tetragonal BiGa2Rh5Y2 (space group P4/mbm) by r2SCAN → reflectivity (450 nm) 45 %, reflectivity (550 nm) 52 %, reflectivity (633 nm) 54 %, reflectivity (650 nm) 55 %
rhombohedral VBi2LiO6 (space group R3) by DD-r2SCANH with spin-orbit coupling → DD-r²SCANH direct–fundamental gap difference Eg,dir − Eg 0.15 eV
tetragonal PtMnTiHf (space group P4mm) by r2SCAN → minimum optical phonon frequency ω_min at the Γ point (imaginary modes negative) 114.5 1/cm
monoclinic GaBrI2 (space group C2/m), at 1.5 GPa by HSE06+D3 → theoretical Eg^dir 3.394 eV